[LDA] tetragonal PbZnAg2S4 (I-4) (remark: doubtful: it includes the strain energy of another functional's geometry): formation energy = -0.31 eV atom⁻¹
[r2SCAN] orthorhombic ZrHfSi (Fmmm): formation energy = -0.81 eV atom⁻¹
[rVV10] AlSBr (C2/m): formation energy = -1.30 eV atom⁻¹
[r²SCAN+rVV10] rhombohedral Bi3Ag4GeTe8 (R-3m): formation energy = -0.14 eV atom⁻¹
[AM05] tetragonal Ca2Ba2SbTe2Cl (I4/mmm): formation energy = -1.56 eV atom⁻¹
[r2SCAN] monoclinic VH4O2ICl (Cm) (remark: not the ground state): formation energy = -1.15 eV atom⁻¹
[r²SCAN+U] trigonal MnFrAtO6 (P312): formation energy = -1.08 eV atom⁻¹
[vdW-DF2] orthorhombic Li2GeO3 (Cmc21): formation energy = -2.18 eV atom⁻¹